crystal, symmetry, functional, remark, energy above hull [meV/atom], states at Fermi level [per eV per atom], unenhanced Sommerfeld coefficient [mJ/(mol K²)], density [g/cm³], formation energy with spin-orbit coupling [eV/atom]
Er₂ReB₆, No. 55, r2SCAN, 4f levels left out, 0.0, 0.19, 3.96, 10.21, -0.729